Computed values

Compound, Space group, Case, measured, Theory, Result
Nb5Te4, "I4/m, tetragonal", (001) in-plane biaxial strain of +0.5%, "unstrained Nb5Te4 (Ti5Te4 type, I4/m): a = 10.231, c = 3.719 Å", DFT (r2SCAN), cell length a 10.42 Å; c 3.688 Å; volumetric mass density 8.081 g/cm³; average distance from each atom to its closest neighbor 2.812 Å; shortest bond length from Nb to its first coordination sphere 2.794 Å; longest Nb–X distance (X = first-shell neighbor) 3.030 Å
Mn2Rh3Sb, "P-3m1, trigonal", (0001) in-plane biaxial strain of +3%, -, DFT (PBEsol), cell length a 4.472 Å; c 5.255 Å; volumetric mass density 9.860 g/cm³; average distance from each atom to its closest neighbor 2.590 Å; shortest bond length from Mn to its first coordination sphere 2.571 Å; longest Mn–X distance (X = first-shell neighbor) 3.152 Å
Pb2CdSnS4, "Pmm2, orthorhombic", -, -, DFT (r2SCAN), cell length a 4.073 Å; lattice parameter b 5.854 Å; c 8.233 Å; volumetric mass density 6.545 g/cm³; average distance from each atom to its closest neighbor 2.822 Å